Calculated properties

scandium palladium antimonide ScPd2Sb (#71) by PET-OMat-S (machine-learned potential) -> heat of formation -0.82 eV atom⁻¹
Co3Si2Ge2 (#8) by HSE06 hybrid DFT -> heat of formation 0.04 eV atom⁻¹
CuGeOS (#129) by MACE-MPA-0 (machine-learned potential) (remark: doubtful: it includes the strain energy of another functional's geometry) -> heat of formation -0.50 eV atom⁻¹
chromium ruthenium silicide CrRu5Si4 (#123) by r2SCAN meta-GGA -> heat of formation -0.55 eV atom⁻¹
BaV(PO4)2 (#12) by r²SCAN+U -> heat of formation -2.81 eV atom⁻¹
ZrSeS2 (#11) by optB86b-vdW -> heat of formation -1.21 eV atom⁻¹
intermetallic Y3RuAl3 (#12) by r2SCAN meta-GGA -> heat of formation -0.51 eV atom⁻¹
intermetallic Rb8In11 (#167) by r2SCAN meta-GGA -> heat of formation -0.27 eV atom⁻¹
thallium mercury indium telluride TlHgInTe4 (#82) by r²SCAN+rVV10 -> heat of formation -0.26 eV atom⁻¹
stannite Cu2ZnGeSe4 (I-42m) by vdW-DF3-opt2 -> heat of formation -0.33 eV atom⁻¹
PbFeZr(PO4)3 (#161) by r²SCAN+U -> heat of formation -2.59 eV atom⁻¹
ilmenite-type zinc metagermanate by DFT-LDA -> heat of formation -1.92 eV atom⁻¹